First-principles data

La5P4S (Immm) / r²SCAN / phonon energy ħω below which 50% of the resistivity ρ(77 K) arises: 15 meV
CaGe (Cmcm) / r²SCAN / phonon energy ħω below which 50% of the resistivity ρ(77 K) arises: 14 meV
L11 PtCu (R-3m) / r²SCAN / phonon energy ħω below which 50% of the resistivity ρ(77 K) arises: 14 meV
B2Mo5P (I4/mcm) / r²SCAN / phonon energy ħω below which 50% of the resistivity ρ(77 K) arises: 15 meV
GaGe3La2Rh4 (P-4m2) / r²SCAN / phonon energy ħω below which 50% of the resistivity ρ(77 K) arises: 7.6 meV